Computed values

We ran r2SCAN on Y₂Si₃O₃N₄ melilite and found that its electronic permittivity is 4.18, its ionic permittivity is 8.91, its refractive index is 2.04, its birefringence is 0.002, its reflectance below the gap is 0.118 and its electronic polarisability is 17.3 Å³ per formula unit.